DFT (r2SCAN) predicts that Ra₂IBr₇ (space group P1) has a volume of the conventional unit cell of 372.8 Å³ and a number of formula units Z of 1.
MEAM (force field) gives Mg₂Al₅ (space group I4/mmm) a volume of the conventional unit cell (Z = 2) of 256.7 Å³.
optB88-vdW gives K₂TeBrF₆ (space group Fm3̄m) a volume of the conventional unit cell (Z = 4) of 936.2 Å³.
DFT (r2SCAN) gives UAsS (space group P4/nmm) a volume of the conventional unit cell of 128.1 Å³ and a number of formula units Z of 2.
DFT (PBEsol) gives Ag2Te (space group P63/mmc) a volume of the conventional unit cell of 129.7 Å³ and a number of formula units Z of 2.
DFT (PBE) predicts that Ba₂AsI (space group R3̄m) has a volume of the conventional unit cell (hexagonal axes) of 511.4 Å³ and a number of formula units Z of 3.
DFT (r2SCAN) gives NaLa₂TaS₆ (space group P2₁/c) a volume of the conventional unit cell of 461.2 Å³ and a number of atoms in the cell of 20.
vdW-DF-C09 gives Sr₂MgS₃ (space group P3̄m1) a volume of the conventional unit cell of 141.5 Å³ and a number of atoms in the cell of 6.
r²SCAN+rVV10 predicts that H₂SeO₃ (space group P2₁2₁2₁) has a volume of the conventional unit cell of 262.3 Å³ and a number of formula units Z of 4.
HISS gives AuCuCoSn (space group Pmmm) a volume of the conventional unit cell of 58.56 Å³ and a number of formula units Z of 1.
DFT (r2SCAN) gives Mn₃Ni₇Ge₂ (space group I4/mmm) a volume of the conventional unit cell of 282.2 Å³ and a number of atoms in the cell of 24.
GFN1-xTB (tight binding) gives NbTiReWS₈ (space group Pmm2) (remark: doubtful: it relaxed to a cell whose proportions differ from the given one's by over 8%) a volume of the conventional unit cell (Z = 1) of 199.1 Å³ and a volume per atom of 16.59 Å³.
DFT (PBEsol) gives SrTl2P2 (space group C2/m) (remark: doubtful: it relaxed to a cell whose proportions differ from the given one's by over 8%) a volume of the conventional unit cell (Z = 2) of 270.9 Å³.
DFT (r2SCAN) gives LiAg₄F₅ (space group P3m1) a volume of the conventional unit cell (10 atoms) of 135.2 Å³.
DFT (r2SCAN) predicts that NaCuAl₂Se₄ (space group I4̄2m) has a volume of the conventional unit cell (Z = 2) of 380.8 Å³.
DFT (PBEsol) gives GdInS₂ (space group R3̄m) a volume of the conventional unit cell (hexagonal axes, 12 atoms) of 299.9 Å³.